First-principles data

Compound & Space group & System & Functional & Computed band gap [eV] & experiment \\
\hline
NiB$_4$ & R$\bar{3}$m, No. 166 & +1.6% equibiaxial strain in (0001) & OFR2 & 0.0 & - \\
Li4RhSnO6 & C2 & - & HSE06 & 1.8 & - \\
titanite-type CaSi2O5 & C2/c & - & BLYP & 5.2 & - \\
Ba2MgIn2As4 & C2/m & - & r2SCAN+rVV10 & 0.3 & - \\
Al$_4$ZrCN$_4$ & R3m, No. 160 & - & DD-RSH-CAM with spin-orbit coupling & 1.9 & - \\
Ba$_7$Sr$_6$Hg(O$_2$)$_{14}$ & P$\bar{1}$, No. 2 & - & HSE06 & 3.3 & - \\
Sc$_3$GeS$_2$ & P$\bar{3}$m1, No. 164 & - & r2SCAN & 0.0 & - \\
C$_8$H$_{12}$N$_6$O$_3$ & P$\bar{1}$, No. 2 & - & r2SCAN+rVV10 & 3.5 & - \\
Zn$_2$SiO$_4$-V & Imma, No. 74 & - & HLE16 & 3.8 & Zn2SiO4 (willemite, R-3): band gap = 5.4 eV \\
ZrNiAl-type GdPdAl & - & - & HISS & 0.0 & - \\
La5CoSn & P4/mmm & -2.4% biaxial strain in the (001) plane & HSE06 & 0.0 & - \\
TiCuIn & F$\bar{4}$3m, No. 216 & - & r2SCAN & 0.1 & - \\